ZnBeSe2 [R3m, #160] by DFT (r2SCAN) => computed derivative of the smallest direct gap with respect to ln V -4.62 eV, bulk modulus 70.9 GPa
RuSi2 [Cmce] by DFT (r2SCAN) => computed derivative of the smallest direct gap with respect to ln V -1.07 eV, bulk modulus 200 GPa
Tl5BiS4 [C2/m, #12] by r2SCAN+rVV10 => computed derivative of the smallest direct gap with respect to ln V 0.67 eV, bulk modulus 24.2 GPa